With r²SCAN+rVV10, we obtain for rhombohedral TmNd3Tl4S8 in R-3m a valence-band separation Ev1 − Ev2 of 0.60 eV.
With DFT (r2SCAN), we obtain for monoclinic barium molybdate (BaMoO4) in C2/m a valence-band separation Ev1 − Ev2 of 0.23 eV.
Calculations on rhombohedral ScY2LaS6 in R3 with r²SCAN+rVV10 yield a valence-band separation Ev1 − Ev2 of 0.04 eV.
Calculations on K2TiF6 in Fm-3m with DFT (r2SCAN) yield a valence-band separation Ev1 − Ev2 of 0.00 eV.